Crystal & Symmetry & Method & Lowest optical phonon at the zone centre (negative if imaginary) [cm⁻¹] & Mean linear thermal expansion coefficient at 300 K [10⁻⁶/K] & Thermal expansion coefficient across the c axis at 300 K [10⁻⁶/K] & Thermal expansion coefficient along the c axis at 300 K [10⁻⁶/K] & Mean Grüneisen parameter at 300 K & Heat capacity at constant pressure at 300 K [J/(mol K)] \\
\hline
YScAlN3 & P3m1 & PET-OMAD-S (machine-learned potential) & 142.5 & 9.097 & 9.715 & 7.860 & 1.880 & 116.88 \\